Computed values

| compound | space group | system | functional | remark | substitutional energy [eV] |
|---|---|---|---|---|---|
| Sn<sub>4</sub>AsSeS<sub>2</sub> | P2/m, monoclinic | Br dopant on a S site (site 1 of 2), substituted fraction x = 1/8 | MACE-MPA-0 (machine-learned potential) | - | -0.24 |
| B1 PbSe | - | Ca dopant on a Pb site, substituted fraction x = 1/16 | AM05 | doubtful: it includes the strain energy of another functional's geometry | -2.89 |
| Co<sub>2</sub>Zr<sub>3</sub>Si<sub>4</sub> | C2/m, monoclinic | Sc dopant on a Zr site (13-fold site), substituted fraction x = 1/9 | r²SCAN+SOC | - | 0.01 |
| AgCuHgGeS4 | I-4 | Zn substituting for Cu, 1 in 4 | PBEsol | - | -0.18 |
| theta-TaN | P-6m2, hexagonal | Rh dopant on a Ta site, substituted fraction x = 1/18 | MACE-MPA-0 (machine-learned potential) | - | 2.96 |
| NbIr<sub>2</sub>Co | P4/mmm, tetragonal | Fe dopant on a Co site, substituted fraction x = 1/8 | HSE06 | doubtful: it includes the strain energy of another functional's geometry | 0.81 |
| InAlTe<sub>3</sub> | R3m, rhombohedral | Ge dopant on an Al site, substituted fraction x = 1/7 | rVV10 | - | 0.39 |
| Zn<sub>5</sub>STe<sub>4</sub> | Cm, monoclinic | Cl dopant on a Te site (site 2 of 2), substituted fraction x = 1/12 | r²SCAN+rVV10 | doubtful | 0.77 |
| Nb<sub>3</sub>Se<sub>4</sub> | P6<sub>3</sub>/m, hexagonal | Co dopant on a Nb site, substituted fraction x = 1/12 | PBEsol | - | 1.99 |
| Cs<sub>3</sub>Li<sub>2</sub>Br<sub>5</sub> | Cm, monoclinic | I dopant on a Br site (3-fold site), substituted fraction x = 1/15 | MACE-MPA-0 (machine-learned potential) | - | 0.71 |
| Zr<sub>2</sub>Si | I4/mcm, tetragonal | Pd dopant on a Si site, substituted fraction x = 1/8 | r²SCAN+rVV10 | - | 1.60 |
| Ca4LuB3O10 | Cm | Al substituting for B (site 2 of 2), 1 in 6 | PBEsol | - | 0.53 |